Calculated properties

Q: What does r²SCAN+rVV10 shifted to the HSE06 gap give for C14H10ClNO2 [No. 2]?
A: The refractive index in the long-wavelength limit is 1.79, the electronic contribution to the dielectric constant is 3.21, the refractive index at a wavelength of 589 nm is 1.84, the long-wavelength Δn is 0.254, the optical anisotropy Δn (589 nm) is 0.280 and the Abbe number is 23.